Calculations on Cd3ZnSe4 (P-43m) with AM05 yield a cell volume of 215.9 Å³ and a number of formula units Z of 1.